## K3AsS4 (space group R3c)
r2SCAN meta-GGA results
volume of the unit cell (hexagonal axes): 1352 Å³
number of formula units Z: 6
volume per atom: 28.16 Å³

## RhPb (space group P6/mmm)
BLYP results
volume of the conventional unit cell: 138.4 Å³
number of formula units Z: 3
volume per atom: 23.06 Å³

## AgCuZnSnTe4 (space group I-4, No. 82)
r2SCAN meta-GGA results
unit cell volume: 485.4 Å³
number of atoms in the cell: 16

## NaAgNpCl6 (space group P-31c, No. 163)
r²SCAN+U results
conventional cell volume: 483.8 Å³
number of formula units Z: 2

## Zr2NiGa8 (space group P4/mmm, No. 123)
r2SCAN meta-GGA results
cell volume V: 180.7 Å³
number of atoms in the cell: 11

## Sr2C3 (space group C2/m, No. 12)
r²SCAN+rVV10 results
unit cell volume: 171.8 Å³
number of formula units Z: 2

## ZnGa2GeN4 (space group Pmm2, No. 25)
r2SCAN meta-GGA results
volume of the unit cell: 91.51 Å³
number of formula units Z: 1
volume per atom: 11.44 Å³

## wurtzite MgSe (space group P63mc)
MS1 results
unit cell volume (4 atoms): 106.3 Å³

## Na3MnCAsO7 (space group P2_1/m, No. 11)
DFT (PBEsol) results
conventional cell volume: 326.7 Å³
number of atoms in the cell: 26

## Na2HgSnSe4 (space group I-42m, No. 121)
SevenNet-l3i5 (machine-learned potential) results
unit cell volume: 425.8 Å³
number of atoms in the cell: 16

## Ca2Pd4Zn3 (space group Cmce, No. 64)
r2SCAN meta-GGA results
cell volume: 636.1 Å³
number of atoms in the cell: 36

## MoRu4Al3 (space group P4/mmm, No. 123)
LAK results
unit cell volume (8 atoms): 112.2 Å³

## CuAs3O8 (space group C2/m, No. 12)
r2SCAN meta-GGA results
unit cell volume: 316.1 Å³
number of formula units Z: 2

## Co2AlSi2 (space group P-3m1, No. 164)
r²SCAN+rVV10 results
unit cell volume (Z = 1): 59.87 Å³

## GaCl2F (space group P-1)
r²SCAN+rVV10 results
volume of the conventional unit cell (80 atoms): 1711 Å³
volume per atom: 21.39 Å³

## CsPbF3 (space group R3c)
r2SCAN meta-GGA results
cell volume V (hexagonal axes): 662.1 Å³
number of atoms in the cell: 30

## MgSnAs2 (space group R3m, No. 160)
SevenNet-0 (machine-learned potential) results
unit cell volume (hexagonal axes, 12 atoms): 347.3 Å³
volume per atom: 28.94 Å³

## NaRu2P2 (space group I4/mmm)
r2SCAN meta-GGA results
unit cell volume (Z = 2): 155.0 Å³

## MgAgCd2Te4 (space group Ama2, No. 40)
SOGGA results
cell volume V: 1041 Å³
number of atoms in the cell: 32

## Ni3Ir (space group Pnma, No. 62)
r2SCAN meta-GGA results
cell volume V: 186.9 Å³
number of formula units Z: 4

## CsRbSr2Bi2 (space group P4mm, No. 99)
vdW-DF3-opt1 results
volume of the unit cell: 279.1 Å³
number of atoms in the cell: 6

## HfZrNb2O8 (space group Pm, No. 6)
MACE-MPA-0 (machine-learned potential) results
conventional cell volume: 136.6 Å³
number of formula units Z: 1
volume per atom: 11.39 Å³

## NOI (space group Pnma, No. 62)
r²SCAN+D4 results
unit cell volume (Z = 4): 292.4 Å³

## MnSe (space group P6_3/mmc, No. 194)
DFT (PBEsol) results
remark: not the ground state
cell volume (Z = 2): 69.99 Å³
volume per atom: 17.50 Å³

## BaNi2Ge (space group Pmmn, No. 59)
r2SCAN meta-GGA results
cell volume: 163.8 Å³
number of atoms in the cell: 8
volume per atom: 20.47 Å³

## PtSnS (space group Pca21)
SCAN results
cell volume (12 atoms): 228.6 Å³

## VNbN2 (space group P4/mmm)
SevenNet-l3i5 (machine-learned potential) results
volume of the unit cell: 40.25 Å³
number of formula units Z: 1

## Ra2LaBiO6 (space group R-3)
optB88-vdW results
cell volume (hexagonal axes, Z = 3): 534.3 Å³

## Zr6N (space group P-31m)
SevenNet-0 (machine-learned potential) results
unit cell volume (7 atoms): 148.8 Å³

## MgHfN2 (space group Pnma, No. 62)
DFT (PBEsol) results
conventional cell volume: 206.4 Å³
number of formula units Z: 4
volume per atom: 12.90 Å³

## Ni2AuSn2Sb2 (space group R-3m, No. 166)
r2SCAN meta-GGA results
cell volume (hexagonal axes, 21 atoms): 425.2 Å³

## Pt2Au (space group Fd-3m, No. 227)
DFT (PBEsol) results
cell volume V (Z = 8): 400.1 Å³
volume per atom: 16.67 Å³